DFT results

* tetragonal EuGa4 (space group #139): r2SCAN (remark: the magnetic order is undecided) net magnetic moment 6.93 μB/formula unit
* tetragonal Co4RhPt3 (space group #123): r2SCAN net magnetic moment 10.5 μB/formula unit
* orthorhombic ZrMoO4 (space group #65): PBEsol+SOC net magnetic moment 1.99 μB/formula unit
* monoclinic K3Ni3MnO8 (space group #12): r2SCAN+U (remark: the magnetic order is undecided) net magnetic moment 4.00 μB/formula unit
* orthorhombic Zr3TiO8 (space group #42): HSE06 net magnetic moment 0.00 μB/formula unit
* orthorhombic Cu7O8 (space group #69): r2SCAN (remark: the magnetic order is undecided) net magnetic moment 0.77 μB/formula unit
* orthorhombic Rb2V2HCl5 (space group #38): r2SCAN+U+rVV10 net magnetic moment 0.00 μB/formula unit
* Ac2SiCl2 (space group P-3m1): r2SCAN+rVV10 net magnetic moment 0.00 μB/formula unit
* monoclinic GdBi3Cr4O12 (space group #6): r2SCAN+U net magnetic moment 7.0 μB/formula unit
* trigonal WVSTe3 (space group #156): r2SCAN+rVV10 (remark: another spin order may be lower) net magnetic moment 0.99 μB/formula unit
* monoclinic K2Bi2Co2O7 (space group #12): PBE+U net magnetic moment 0.00 μB/formula unit
* monoclinic Cs4RhO4 (space group #12): mBEEF (remark: another spin order may be lower) net magnetic moment 3.00 μB/formula unit